Formula  Space group  Theory  Result
Co₄Ni₄AsP₃  No. 107  DFT (r2SCAN)  volume of the conventional unit cell 270.3 Å³; number of formula units Z 2
Cd₃S₂Te  No. 15  PET-OMAD-S+D3(BJ) (machine-learned potential)  cell volume 511.6 Å³; number of formula units Z 4
In2Al2GaP5  C2  PET-OMat-S (machine-learned potential)  unit cell volume (20 atoms) 457.4 Å³
rhombohedral perovskite potassium niobate  -  SevenNet-l3i5 (machine-learned potential)  volume of the conventional unit cell (hexagonal axes, 15 atoms) 205.3 Å³
TaS₂H  No. 160  rev-vdW-DF2  unit cell volume (hexagonal axes, Z = 3) 180.6 Å³; volume per atom 15.05 Å³
RuCuAl  No. 216  DFT-PBE  unit-cell volume 182.8 Å³; number of atoms in the cell 12
Au₈InSn₂  No. 12  TM  unit cell volume (22 atoms) 407.1 Å³
K₄Na₂TeO₆  No. 14  DFT (r2SCAN)  volume of the conventional unit cell 399.1 Å³; number of atoms in the cell 26
CaZnOS  P63mc  r2SCAN+D4  unit-cell volume (Z = 2) 136.6 Å³
GeHfO3  R3m  PET-OMAD-S+D3(BJ) (machine-learned potential)  unit-cell volume (hexagonal axes) 203.9 Å³; number of atoms in the cell 15
Ra₂SrPtO₆  No. 225  PET-MAD-S 1.6 (machine-learned potential)  volume of the conventional unit cell (Z = 4) 652.0 Å³
ilmenite-type zinc metagermanate  -  r2SCAN+rVV10  cell volume (hexagonal axes, Z = 6) 294.6 Å³
In3Ga5Se5S3  P3m1  HSE06+D3  volume of the unit cell (16 atoms) 410.3 Å³; volume per atom 25.65 Å³
B2 YZn  No. 221  rVV10  cell volume V (Z = 1) 46.05 Å³
Sn2MoO4  P21/c  r2SCAN+rVV10  volume of the conventional unit cell (56 atoms) 868.6 Å³; volume per atom 15.51 Å³
Ca₂PdPtH₈  No. 12  DFT (r2SCAN)  conventional cell volume 258.7 Å³; number of formula units Z 2
rock-salt cesium fluoride  -  DFT (LDA)  unit cell volume (8 atoms) 196.8 Å³; volume per atom 24.60 Å³
AlIn₂N₃  No. 9  DFT (LDA)  unit cell volume 320.3 Å³; number of formula units Z 4
AuBiF4  Cmmm  PET-MAD-S 1.6+D3(BJ) (machine-learned potential)  conventional cell volume (12 atoms) 226.1 Å³
CsPbI3  P4/mbm  DFT-PBE  cell volume V 507.5 Å³; number of formula units Z 2; volume per atom 50.75 Å³
γ′-gallium selenide  -  HSE06+D3  unit cell volume (hexagonal axes, Z = 6) 302.0 Å³; volume per atom 25.16 Å³
In₂AlPAs₂  No. 44  DFT-PBEsol  unit cell volume (Z = 2) 304.2 Å³
BaZn2P2  Pnma  DFT (r2SCAN)  conventional cell volume 423.6 Å³; number of atoms in the cell 20
Ta₁₀Sb₅As₂Te  No. 6  r2SCAN+rVV10  conventional cell volume 362.2 Å³; number of formula units Z 1; volume per atom 20.12 Å³